Ce2Ru9Zn8 (R-3m) was studied in r2SCAN, where its conventional cell volume (hexagonal axes, Z = 3) equals 921.7 Å³.
Within MACE-MPA-0 (machine-learned potential), RbSeO4 (P-1) is found to have a conventional cell volume of 237.1 Å³, a number of atoms in the cell of 12 and a volume per atom of 19.76 Å³.
Within r2SCAN+D3(BJ), BiSbSeTe2 (C2/m) is found to have a conventional cell volume of 638.9 Å³, a number of formula units Z of 4 and a volume per atom of 31.94 Å³.
Within PBEsol, ordered InP0.25Sb0.75 (P-4m2) is found to have a conventional cell volume of 257.4 Å³ and a number of atoms in the cell of 8.
Y5Ge3 (P63/mcm) was studied in PET-OMat-S (machine-learned potential), where its conventional cell volume (16 atoms) equals 403.4 Å³ and its volume per atom equals 25.21 Å³.
Within r2SCAN, the Au-Cd compound Au2Cd3 (R-3m) is found to have a conventional cell volume (hexagonal axes) of 290.6 Å³ and a number of formula units Z of 3.
Within PET-OMat-S (machine-learned potential), the Mg-Zn-In compound Mg4ZnIn5 (P-1) is found to have a conventional cell volume of 231.0 Å³ and a number of formula units Z of 1.
Rb2AuBr (Fm-3m) was studied in HSEsol, where its conventional cell volume (16 atoms) equals 548.6 Å³.